Simulation summary

DFT (LDA) run on TiV2C2 (space group R-3m) finished: cell volume V (hexagonal axes, 15 atoms) = 151.6 Å³, volume per atom = 10.11 Å³
DFT-r2SCAN run on CuGaCl4 (space group P-42c) finished: unit cell volume (Z = 2) = 299.4 Å³
PET-OMAD-S (machine-learned potential) run on HfSi3O8 (space group P2/m) finished: unit cell volume (12 atoms) = 107.3 Å³
r2SCAN+SOC run on W3Al8 (space group C2/m) finished: cell volume (Z = 2) = 327.7 Å³, volume per atom = 14.90 Å³
DFT-HSE06 run on W2Mo3 (space group R-3m) finished: volume of the unit cell (hexagonal axes) = 233.7 Å³, number of formula units Z = 3
DFT-PBEsol run on tetragonal potassium bifluoride finished: unit cell volume (16 atoms) = 212.3 Å³
SevenNet-l3i5 (machine-learned potential) run on Hf4Te3SO20 (space group Pm) finished: unit-cell volume = 500.8 Å³, number of atoms in the cell = 28
PET-OMat-S (machine-learned potential) run on Al2TeS (space group P4/mmm) finished: cell volume V = 87.23 Å³, number of formula units Z = 1, volume per atom = 21.81 Å³
DFT-r2SCAN run on CaCu3Al2 (space group P6/mmm) finished: volume of the unit cell = 96.36 Å³, number of atoms in the cell = 6
DFT-PBE run on Pb2ZrHfSe6 (space group Cm) finished: cell volume = 678.6 Å³, number of formula units Z = 2
DFT-PBEsol run on HfCo4Ge6 (space group I-42m) finished: unit cell volume (Z = 2) = 318.0 Å³
DFT-PBEsol run on Mg4Bi2O (space group I4/mmm) finished: unit cell volume (Z = 2) = 282.9 Å³
DFT-PBE run on Mg3NP (space group Pnma) finished: volume of the conventional unit cell (Z = 4) = 293.8 Å³
DFT-r2SCAN run on ZrMnPt2 (space group I-4m2) finished: conventional cell volume (8 atoms) = 131.0 Å³, volume per atom = 16.37 Å³
DFT-r2SCAN run on Sc8Co4SnSb3 (space group Cm) finished: volume of the conventional unit cell (32 atoms) = 614.0 Å³, volume per atom = 19.19 Å³
HSE06+D3 run on Sr2MgTeO6 (space group C2/m) finished: unit cell volume (Z = 2) = 240.6 Å³
BLYP run on RbAgCaH4 (space group I4mm) finished: volume of the unit cell = 279.9 Å³, number of atoms in the cell = 14
DFT (LDA) run on CsK5P2 (space group P3m1) finished: unit-cell volume (8 atoms) = 264.1 Å³, volume per atom = 33.02 Å³
SCAN+rVV10 run on InAlPBi (space group P3m1) finished: cell volume = 111.1 Å³, number of formula units Z = 1
DFT-r2SCAN run on Ti2W2C3 (space group C2/m) finished: volume of the unit cell = 157.4 Å³, number of formula units Z = 2
HSE12s run on FeCoMn (space group Pnma) finished: unit cell volume = 121.9 Å³, number of atoms in the cell = 12
DFT-r2SCAN run on HfZr2Zn3Al6 (space group C2/m) finished: unit cell volume (24 atoms) = 398.1 Å³
DFT-r2SCAN run on CsRu2Sb2 (space group I4/mmm) finished: volume of the conventional unit cell (10 atoms) = 283.6 Å³, volume per atom = 28.36 Å³
DFT-r2SCAN run on Hf2MnOs3 (space group R-3m) finished: unit cell volume (hexagonal axes, 18 atoms) = 291.2 Å³